Simulation summary

At the r2SCAN+rVV10 level, the 119Sn Mössbauer parameters of Sr2Sn2N (#11) shows an average isomer shift relative to CaSnO3 or SnO2 of 2.02 mm/s.